Q: What does HSE06 give for tetragonal HfNbCN (I4_1md)?
A: The conventional cell volume (Z = 4) is 182.5 Å³ and the volume per atom is 11.41 Å³.

Q: What does PBEsol give for delta-WN?
A: The volume of the conventional unit cell (Z = 1) is 20.11 Å³ and the volume per atom is 10.06 Å³.

Task: estimate the r2SCAN result for Y2C electride (R-3m).
Answer: volume of the conventional unit cell (hexagonal axes) 208.4 Å³ and number of formula units Z 3

Q: What does r2SCAN give for orthorhombic BaHfSeS2 (Pnma)?
A: The volume of the unit cell is 513.6 Å³, the number of atoms in the cell is 20 and the volume per atom is 25.68 Å³.

Task: estimate the PBEsol+D3(BJ) result for In5AlP2As4 (R3).
Answer: cell volume V (hexagonal axes) 913.0 Å³ and number of formula units Z 3

Q: What does PBEsol give for trigonal LaScNi2Ga2 (P-3m1)?
A: The volume of the unit cell (Z = 1) is 106.8 Å³.

Task: estimate the r2SCAN-L result for hexagonal Ti2SnN (P6_3/mmc).
Answer: cell volume V (8 atoms) 116.4 Å³

Q: What does r2SCAN give for orthorhombic Li2ZnF4 (Cmmm)?
A: The volume of the conventional unit cell is 144.6 Å³ and the number of formula units Z is 2.

Task: estimate the PBE+D3 result for CdHgSe2 (P-4m2).
Answer: unit cell volume 116.9 Å³ and number of atoms in the cell 4

Task: estimate the HSE06 result for BaFe2O4 (P6322).
Answer: volume of the conventional unit cell (Z = 2) 228.3 Å³ and volume per atom 16.31 Å³

Task: estimate the r2SCAN+rVV10 result for trigonal Tl2SnAs2O6 (P-3m1).
Answer: unit cell volume 182.5 Å³ and number of formula units Z 1

Q: What does PBE+D3(BJ) give for rhombohedral WSSe (R3m)?
A: The volume of the unit cell (hexagonal axes, 9 atoms) is 166.9 Å³.

Q: What does rVV10 give for hexagonal Kr (P6_3/mmc)?
A: The unit cell volume (2 atoms) is 84.01 Å³.

Q: What does PET-OMAD-S (machine-learned potential) give for tetragonal YTiPt2 (P4/mmm)?
A: The volume of the conventional unit cell (Z = 1) is 71.93 Å³.

Task: estimate the Stillinger-Weber (force field) result for rhombohedral Cd5Hg3Se6Te2 (R3m).
Answer: volume of the unit cell (hexagonal axes) 1408 Å³ and number of formula units Z 3

Q: What does r2SCAN+rVV10 give for orthorhombic RbFe2S3 (Cmcm)?
A: The unit cell volume (Z = 4) is 554.2 Å³ and the volume per atom is 23.09 Å³.

Q: What does HSE06 give for AgClF (P21/c)?
A: The conventional cell volume (12 atoms) is 326.3 Å³.

Q: What does r2SCAN give for trigonal Pd2AuSbSn (P3m1)?
A: The unit cell volume (Z = 1) is 99.07 Å³.

Task: estimate the r2SCAN result for rhombohedral CaPtO3 (R-3).
Answer: volume of the unit cell (hexagonal axes, 30 atoms) 382.2 Å³ and volume per atom 12.74 Å³

Q: What does BEEF-vdW give for tetragonal YMn2Ga2 (I4/mmm) (remark: not the ground state)?
A: The volume of the unit cell is 177.2 Å³ and the number of atoms in the cell is 10.

Q: What does PBEsol give for tetragonal Ni5AgSe (P4/mmm)?
A: The unit cell volume is 87.16 Å³ and the number of formula units Z is 1.

Q: What does PET-OMat-S (machine-learned potential) give for orthorhombic Ba2P (Pnnm)?
A: The unit cell volume (6 atoms) is 276.9 Å³.

Q: What does PBE give for trigonal CdZnTe2 (P3m1)?
A: The cell volume is 131.3 Å³, the number of formula units Z is 1 and the volume per atom is 32.83 Å³.

Q: What does r2SCAN give for Ba3CaTiWO9 (P63mc)?
A: The unit cell volume is 448.8 Å³ and the number of formula units Z is 2.